Within AM05, awaruite (Ni3Fe) is found to have a cell volume V of 42.03 Å³, a number of atoms in the cell of 4 and a volume per atom of 10.51 Å³.